DFT results

| Crystal | Space group | System | Theory | Remark | Result | experiment |
|---|---|---|---|---|---|---|
| hexagonal Ca3ZnAl3Ge2 | P-62m, hexagonal | - | DFT-r2SCAN | - | minimum Al–Ge interatomic distance 2.74 Å; minimum Zn–Al interatomic distance 2.75 Å; minimum Ca–Zn interatomic distance 2.95 Å | - |
| P6_3/mmc Sm(0001) deposited on P-6m2 WC(11-20) | - | - | r2SCAN+rVV10 | - | work of separation (WoS) 3.57 J/m^2; minimum distance across the interface d_min 2.33 Å; ΔΦ (Sm relative to WC) -1.52 eV | - |
| InCrS2 | Cm | - | DFT-r2SCAN | - | ΔE_hull 32 meV atom⁻¹; cohesive energy 3.75 eV/atom; theoretical density 4.43 g/cc | - |
| rhombohedral ScZr4Te8 | R-3m, rhombohedral | - | r2SCAN+rVV10 | - | bulk elastic modulus 48 GPa | - |
| monoclinic AgFeP2O7 | P2_1/c, monoclinic | - | DFT-HSE06 | - | max. abs. magnetic moment per Fe atom (within atomic spheres) 4.09 Bohr magnetons | - |
| Ca3V2O8 | C2/m | - | HSE06, of the electrons alone, at long wavelengths | - | optical anisotropy Δn 0.065; refractive index n 1.852 | Ca3V2O8 (R3c): refractive index 1.89 (single crystal) |
| tetragonal TbAgTe2 | P-42_1m, tetragonal | - | r2SCAN and r2SCAN+rVV10 | - | high-frequency dielectric constant 9.96; ionic part of the relative permittivity 7.87; refractive index n 3.16; optical anisotropy Δn 0.135; sub-bandgap reflectance 0.269; high-frequency polarizability α_∞ 21.0 Å³ per formula unit | - |
| Zn2TeSe | Cm | F on Se's site, site 2a at 0.18 0 0.05 | DFT-HSE06 | - | (+/-) thermodynamic transition level above the valence band edge 1.47 eV; (+/-) thermodynamic transition level below the conduction band edge 0.63 eV | - |
| In3Ga3Sb2AsP3 | Cm | - | DFT-HSE06 | - | calculated band gap E_g 0.65 eV | - |
| Pnnm In4Se3(100) deposited on R-3 BiI3(01-12) | - | - | r2SCAN+rVV10 | - | work of separation (WoS) 0.520 J/m^2; minimum distance across the interface d_min 2.82 Å; interface dipole potential step ΔV -0.756 eV | - |
| Ca2Ga2Sn2O9 | Pbcn | - | r2SCAN + spin-orbit coupling | - | valence-band spin splitting 0.00 meV; valence-band spin-splitting strength α_v 0.00 eV Å; spin-orbit-induced spin splitting in the conduction band 0.00 meV; conduction-band spin-splitting coefficient α 0.00 eV Å | - |
| monoclinic PbCu2O3 | C2/c, monoclinic | - | r2SCAN+U | - | highest magnetic moment on any atom 0.65 Bohr magnetons; magnetisation μ_0M 0.00 T; magnetic energy difference ΔE = E_other − E_FM (lowest-energy other order) -10 meV per magnetic atom | - |
| monoclinic RbTi2Br9 | P2/c, monoclinic | Ga(Ti) defect | DFT-HSE06 | - | (0/-) thermodynamic transition level above the valence band edge 1.04 eV; (0/-) thermodynamic transition level below the conduction band edge 1.65 eV | - |
| hexagonal Y10Mg3Ru | P6_3/mmc, hexagonal | - | DFT-r2SCAN | - | Y 4d PDOS at E_F (states/eV/Y atom) 0.98; Ru 4d PDOS at E_F (states/eV/Ru atom) 0.23 | - |
| monoclinic RhAsS4 | C2/m, monoclinic | negative charge carriers (e⁻) | HSE06 + spin-orbit coupling | - | maximum PF/τ at 300 K with a Seebeck coefficient of at least 100 μV/K in magnitude 14 ×10¹⁰ W/(m K² s) | - |
| tetragonal Sc5CuGa4 | P4/mmm, tetragonal | - | DFT-r2SCAN | - | bare conduction-electron plasma energy E_p 3.06 eV; minimum unscreened plasma energy over polarizations 2.24 eV; lowest plasmon excitation energy 14.08 eV; solar absorptance at zero transmittance 44 %; visible transmittance T_vis at a film thickness of 10 nm 21 %; width of the photon-energy range with hyperbolic dispersion 0.00 eV | - |
| YPt9Al2 | P4/mmm | - | DFT-r2SCAN | - | imaginary dielectric function ε_2 (interband only) at 3 eV 16; imaginary dielectric function ε_2 (interband only) at 5 eV 8.4 | - |
| trigonal ordered Ta1.5Nb0.5N | P3m1, trigonal | - | PET-OMat-S (machine-learned potential) | - | frequency of the lowest Γ-point optical mode (negative values denote imaginary frequencies) 47.21 cm^-1 | - |
| triclinic C12H20CoN2O12 | P-1, triclinic | - | r2SCAN+U+rVV10 | - | EFG tensor eigenvalue V_zz for N 3.96 ×10²¹ V/m²; electric field gradient asymmetry η at the nitrogen nucleus 0.05; unsigned quadrupole coupling constant (QCC) of N 1.96 MHz; highest zero-field quadrupole resonance frequency of the N nuclei 1.49 MHz; EFG tensor eigenvalue V_zz for Co 10.2 ×10²¹ V/m²; electric field gradient asymmetry η at the cobalt nucleus 0.57 | - |
| rhombohedral LiMg2NpO6 | R3, rhombohedral | - | DFT-r2SCAN | - | ΔE_hull 90 meV atom⁻¹; cohesive energy 5.33 eV/atom; theoretical density 5.64 g/cc; ΔH_f (incl. SOC) -2.729 eV/atom | - |
| Pna2_1 BiInO3(100) deposited on P-3m1 CaMg2N2(10-11) | - | - | r2SCAN+rVV10 | - | work of separation (WoS) 1.61 J/m^2; minimum distance across the interface d_min 1.94 Å; interface dipole potential step ΔV 2.06 eV | - |
| rhombohedral Cr6AlSn | R-3, rhombohedral | - | DFT-r2SCAN | The state that began with all its spins parallel has lost its moments, and lies 284 meV per spin above this order in r2SCAN, which is far less than parallel spins do in the model. So its spins don't follow the model, and none of these values can be relied on | T_MF 2460 K; Curie-Weiss temperature θ_CW -3010 K; magnon bandwidth W 418 meV; maximum magnon velocity 96 km/s | - |
| trigonal Y6In2HfN9 | P-31m, trigonal | - | DFT-r2SCAN | - | bulk elastic modulus 181 GPa | - |
| monoclinic Rb2Na2CeO4 | C2/m, monoclinic | - | r2SCAN shifted to the HSE06 gap | - | refractive index (589 nm, 22° from c) 1.77; refractive index n along [010] at λ = 589 nm 1.85; RI at 589 nm (vibration direction 62° from a) 1.92 | - |
| tetragonal Sr2Mn2OSe2F2 | I4/mmm, tetragonal | - | DFT-r2SCAN | - | r.m.s. amplitude of thermal vibration of Sr along the c-axis at T = 298 K 0.124 Å; Sr RMS displacement ⊥ c at 298 K 0.089 Å; r.m.s. amplitude of thermal vibration of Mn along the c-axis at T = 298 K 0.147 Å; Mn RMS displacement ⊥ c at 298 K 0.094 Å; r.m.s. amplitude of thermal vibration of O along the c-axis at T = 298 K 0.219 Å; O RMS displacement ⊥ c at 298 K 0.078 Å | - |
| BaS2 | C2/c | (111) surface | DFT-r2SCAN | - | surface formation energy 0.36 J/m^2 | - |
| tetragonal Cu2InAlS4 | I-4, tetragonal | Si(Al) defect, under the most favorable growth conditions for the defect | r2SCAN with HSE06 band edges | further charges may be stable | defect formation energy at the valence band maximum (q = +1) -0.65 eV; defect formation energy at the valence band maximum (q = -1) 3.87 eV; defect formation energy at the valence band maximum (q = -2) 6.43 eV | - |
| Ti2CrAg | P4/mmm | - | DFT-r2SCAN | - | EFG tensor eigenvalue V_zz for Ti 0.56 ×10²¹ V/m²; electric field gradient asymmetry η at the titanium nucleus 0.00; unsigned quadrupole coupling constant (QCC) of Ti 3.36 MHz; highest zero-field quadrupole resonance frequency of the Ti nuclei 0.720 MHz; EFG tensor eigenvalue V_zz for Cr 2.06 ×10²¹ V/m²; electric field gradient asymmetry η at the chromium nucleus 0.00 | - |
| tetragonal BaLiIn3 | I-4m2, tetragonal | in the BaZnIn3 lattice | DFT-HSE06 | - | frequency of the lowest Γ-point optical mode (negative values denote imaginary frequencies) 51.51 cm^-1 | - |
| trigonal Sr3Al3Ge2SbO14 | P321, trigonal | H(i) defect | r2SCAN with HSE06 band edges | - | (+/-) thermodynamic transition level above the valence band edge 4.02 eV; (+/-) thermodynamic transition level below the conduction band edge 1.45 eV | - |
| tetragonal La2Ir4InAs3 | P-4m2, tetragonal | - | DFT-r2SCAN | - | ε_1 at 633 nm 6.4; imaginary part of the dielectric constant at a wavelength of 633 nm 18 | - |
| FeCu6Zn12 | R-3 | - | DFT-r2SCAN | - | electronic density of states at the Fermi level N(E_F) 0.27 per eV per atom | - |